Computed values

With DFT (r2SCAN), we obtain for monoclinic Ge3 O8 Zn2 (space group No. 12) an electron band mass of 0.30 m₀.
Calculations on cubic Po1 Sr1 (space group No. 225) with r2SCAN+rVV10 yield an electron band mass of 0.35 m₀.